Computed values

When Sr3CoScO6 (R-3c) (temperature: 600 K) is calculated with r2SCAN+U, the wavenumber below which modes carry 50% of the heat in a polycrystal with 100 nm grains is 109 1/cm and the wavenumber below which modes carry 90% of the heat in a polycrystal with 100 nm grains is 335 1/cm.